Fe-Co-In compound FeCo4In5 [P4/mmm]
functional: r²SCAN
ΔEf: 0.2 eV per atom